{"formula": "Al1 B1 N2", "sg": "#156", "xc": "r2SCAN+rVV10", "unit cell volume [Å³]": 146.9, "number of atoms in the cell": 12}
{"formula": "HfFeP", "sg": "P-62m", "xc": "r²SCAN", "unit cell volume [Å³]": 126.0, "number of atoms in the cell": 9}
{"formula": "PtGeTe", "sg": "P213", "xc": "r²SCAN", "unit cell volume (12 atoms) [Å³]": 249.6, "volume per atom [Å³]": 20.80}
{"formula": "Ni1 Ru1 V6", "sg": "#200", "xc": "r²SCAN", "unit cell volume [Å³]": 103.4, "number of atoms in the cell": 8, "volume per atom [Å³]": 12.93}
{"formula": "Nb6 Pd1 V1", "sg": "#139", "xc": "MACE-MPA-0 (machine-learned potential)", "unit cell volume (Z = 2) [Å³]": 277.0}
{"formula": "O8 Ti1 Zr3", "sg": "#121", "xc": "PET-MAD-S 1.6 (machine-learned potential)", "unit cell volume [Å³]": 265.6, "number of atoms in the cell": 24}
{"formula": "Cr1 Li2 O3", "sg": "#9", "xc": "PET-OMat-S (machine-learned potential)", "unit cell volume [Å³]": 204.6, "number of atoms in the cell": 24}
{"formula": "GeO2", "sg": "P63/mmc", "xc": "PBEsol", "remark": "doubtful", "unit cell volume [Å³]": 257.5, "number of atoms in the cell": 12, "volume per atom [Å³]": 21.46}
{"formula": "Li1 Nb1 Rh1 Tl1", "sg": "#216", "xc": "WC", "unit cell volume [Å³]": 254.3, "number of formula units Z": 4}
{"formula": "Al1 Co1 Pt2", "sg": "#123", "xc": "optB86b-vdW", "unit cell volume (Z = 1) [Å³]": 54.89}
{"formula": "Ir1 P1 Rh1", "sg": "#129", "xc": "r²SCAN", "unit cell volume (6 atoms) [Å³]": 84.54, "volume per atom [Å³]": 14.09}
{"formula": "F6 Pd1 Sr1", "sg": "#225", "xc": "r2SCAN+D3(BJ)", "unit cell volume (Z = 4) [Å³]": 632.5, "volume per atom [Å³]": 19.76}
{"formula": "Fe3 Si2 Zr1", "sg": "#12", "xc": "r²SCAN", "unit cell volume (Z = 6) [Å³]": 493.6}
{"formula": "21R-silicon carbide", "sg": "#160", "xc": "GFN1-xTB (tight binding)", "unit cell volume (hexagonal axes, Z = 21) [Å³]": 474.0}
{"formula": "Cd1 Cl4 Zn1", "sg": "#17", "xc": "PET-MAD-S 1.6 (machine-learned potential)", "unit cell volume [Å³]": 334.0, "number of formula units Z": 2}
{"formula": "indium monoselenide", "sg": "#140", "xc": "PBE", "unit cell volume [Å³]": 464.7, "number of atoms in the cell": 16}